When skutterudite cobalt triarsenide is calculated with rev-vdW-DF2, the volume of the unit cell is 558.1 Å³ and the number of atoms in the cell is 32.